DFT results

| Compound | Space group | System | Functional | Transition level above valence band (+1/0) [eV] | Transition level below conduction band (+1/0) [eV] |
|---|---|---|---|---|---|
| ZnAl2S4 | Fd-3m | Eu on Zn's site | r2SCAN with HSE06 band edges | 1.21 | 2.22 |